First-principles data

trigonal SnLaSbO6 [No. 149] by DFT (r2SCAN) => C_V at 50 K 29.7 J/(mol K), C_V at 100 K 71.1 J/(mol K), C_V at 200 K 134.1 J/(mol K), C_V at 298 K 170.1 J/(mol K), C_V at 600 K 207.9 J/(mol K), C_V at 1000 K 217.8 J/(mol K)